DFT results

Ca5P3H(0001) surface (space group P63/mcm, no. 193) by r2SCAN+rVV10 => surface energy 0.8 J m⁻²
La6PdIn3 (space group P21/m) by r2SCAN => volume per atom 31 A^3/atom
rock-salt MnO (space group Fm-3m) by r2SCAN+U => slope of E_g versus pressure 21.6 meV/GPa, calculated hydrostatic deformation potential of the gap (dE_g/dlnV) -3.47 eV, calculated slope of the minimum direct gap vs. ln(V/V_0) -4.53 eV, logarithmic volume derivative of the magnetic moment 0.13, bulk modulus under hydrostatic loading 160 GPa; vs experiment: bulk modulus 151.6 GPa (rock salt, 280 K, adiabatic, pulse ultrasonics)
AlIr2YB (space group Cmcm, no. 63) by r2SCAN => volume per atom 16 A^3/atom